First-principles data

## CaAc2PtO6 [P21/c]
r2SCAN results
distance between the nearest platinum and oxygen atoms: 2.03 Å
distance between the nearest calcium and oxygen atoms: 2.25 Å
distance between the nearest actinium and oxygen atoms: 2.52 Å